First-principles data

* Zr$_{3}$GeO$_{8}$ (I$\bar{4}$2m), niobium dopant on a zirconium site, 2a site at (0, 0, 0): r²SCAN with HSE06 band edges unpaired electron count at charge +1 0.00, unpaired electron count at charge 0 1, unpaired electron count at charge -1 2
* Na$_{2}$MgGeS$_{4}$ (I$\bar{4}$): HSE06 calculated energy band gap 4.0 eV